With HISS, we obtain for DyPtSb [F4̄3m, #216] (remark: other calculations of this phase find no net moment) a net magnetic moment of 5.00 μB/formula unit.
Calculations on Ca₂MnRuGe₂ [P4/nmm, #129] with r2SCAN yield a magnetic moment of 0.00 μB per formula unit.
With PBEsol, we obtain for NbTiO₄ [Pc, #7] a magnetic moment per formula unit of 0.86 μB.
Calculations on Cs₃La₂PuSe₆ [C2/m, #12] with r²SCAN+rVV10 yield a total magnetic moment per formula unit of 5.00 μB.
Calculations on NaMnInF₆ [P321, #150] with PBE+U (remark: another spin order may be lower) yield a net magnetic moment of 5.00 μB per formula unit.
Calculations on Mg₂Ga [Pnnm, #58] with r2SCAN yield a net moment per formula unit of 0.00 μB.
With PBEsol0, we obtain for Li₂MnF₆ [P4₂/mnm, #136] a magnetic moment of 3.00 μB per formula unit.
With r2SCAN, we obtain for Ti2FePd9 [P4/mmm] a total magnetic moment per formula unit of 0.00 Bohr magnetons.
Calculations on AuNi₃ [Pm3̄m, #221] with r²SCAN+SOC (remark: another spin order may be lower) yield a total magnetic moment of 1.96 μB per formula unit.
Calculations on CsAgTe [P6₃/mmc, #194] with r2SCAN yield a total magnetic moment per formula unit of 0.00 μB.
With LDA, we obtain for CoAg [P6̄m2, #187] (remark: another spin order may be lower) a total spin moment per formula unit of 1.68 μB.
Calculations on AgInSeS [I2₁2₁2₁, #24] with r2SCAN yield a net moment of 0.00 μB/formula unit.
With vdW-DF3-opt2, we obtain for Ba₄InO [Cmcm, #63] (remark: the magnetic order is undecided) a total magnetic moment per formula unit of 1.03 Bohr magnetons.
Calculations on YBiIrO₅ [Pnma, #62] with r²SCAN+rVV10 (remark: the magnetic order is undecided) yield a net moment per formula unit of 0.14 μB.
Calculations on V₅S₄ [I4/m, #87] with r2SCAN yield a total magnetic moment per formula unit of 0.00 μB.
With PBEsol, we obtain for Eu₂ZnCu₃Ga₄ [Cm, #8] (remark: another spin order may be lower) a net moment of 13.77 μB/formula unit.